First-principles data

[rev-vdW-DF2] ScTl2InCl6 [R3], -1.5% uniaxial strain along [1-100]: theoretical band gap = 2.6 eV